Calculated properties

According to MS-B86bl, rhombohedral VNi [R3̄m, no. 166] (remark: doubtful: it includes the strain energy of another functional's geometry) has an energy relative to the CsCl type structure of 57.69 meV/atom.